First-principles data

Calculations on Li4Sn3O8 (lithium tin oxide) (R-3m) with r2SCAN yield an in-plane (ab) electron effective mass of 0.35 m_0 and an electron effective mass along the c axis of 0.51 m_0.
Calculations on K5HCl4 (Immm) with r²SCAN+rVV10 yield an electron effective mass along the a axis of 0.56 m_0, a me* along b of 0.56 m_0 and an electron effective mass along the c axis of 1.6 m_0.
Calculations on C24H20Cl2O2 (P-1) with r²SCAN+rVV10 yield an electron effective mass me* at 6° from a of 2.4 m_0, an electron mass 13° off the [11−1] direction of 3.8 m_0 and an electron mass 21° off the [1−1−1] direction of 9.4 m_0.
With r²SCAN+U, we obtain for La3MoO6 (lanthanum molybdenum oxide) (R-3) an in-plane (ab) electron effective mass of 2.8 m_0 and an electron effective mass along the c axis of 3.0 m_0.
Calculations on HgRuF6 (mercury ruthenium fluoride) (P-1) with r2SCAN yield a mn* at 21° to the bc-plane normal of 2.0 m_0, an electron mass 22° off the [01−1] direction of 2.2 m_0 and an electron mass 11° off the [011] direction of 4.3 m_0.
With r2SCAN, we obtain for Rb2K2Au2O (rubidium potassium gold oxide) (Immm) a me* along b of 0.33 m_0, an electron effective mass along the c axis of 0.44 m_0 and an electron effective mass along the a axis of 0.63 m_0.
With r2SCAN, we obtain for LiLa3SiS7 (P6_3) an in-plane (ab) electron effective mass of 1.6 m_0 and an electron effective mass along the c axis of 0.66 m_0.
With r2SCAN, we obtain for Na2SrAl4Si4O16 (Iba2) a me* along b of 0.48 m_0, an electron effective mass along the c axis of 0.49 m_0 and an electron effective mass along the a axis of 0.50 m_0.
Calculations on C12H12ClNO2S3 (P-1) with r²SCAN+rVV10 yield an electron mass 13° off the [1−10] direction of 2.1 m_0 and a mn* at 33° to the bc-plane normal of 4.4 m_0.
Calculations on C7H16N2O4 (P21) with r²SCAN+rVV10 yield a me* along b of 2.3 m_0, an electron effective mass along the c axis of 5.4 m_0 and an effective electron mass along a* of 34 m_0.
Calculations on C3H6N6O (P2_1/c) with r²SCAN+rVV10 yield a me* at 6° from c of 13 m_0, a me* along b of 13 m_0 and a mn* at 6° to the bc-plane normal of 31 m_0.
With r²SCAN+rVV10, we obtain for SrLaAgSe3 (strontium lanthanum silver selenide) (Pnma) a me* along b of 0.42 m_0, an electron effective mass along the a axis of 1.3 m_0 and an electron effective mass along the c axis of 6.1 m_0.
Calculations on CsRb3H4 (I4/mmm) with r²SCAN+rVV10 yield an in-plane (ab) electron effective mass of 0.50 m_0 and an electron effective mass along the c axis of 0.49 m_0.
Calculations on Ba2GaBiO (P21/m) with r²SCAN+rVV10 yield a me* along b of 0.11 m_0, an electron mass 9° off the [10−1] direction of 0.19 m_0 and an electron mass 12° off the [101] direction of 0.89 m_0.
Calculations on Cs3Sc2NpSe6 (cesium scandium neptunium selenide) (C2/m) with r²SCAN+rVV10 yield an electron mass 5° off the ab-plane normal of 0.72 m_0 and an effective mass of electrons in the plane perpendicular to that direction of 0.53 m_0.
Calculations on copper diselenite (CuSe2O5) (Pbcn) with r2SCAN yield a me* along b of 12 m_0, an electron effective mass along the a axis of 14 m_0 and an electron effective mass along the c axis of 19 m_0.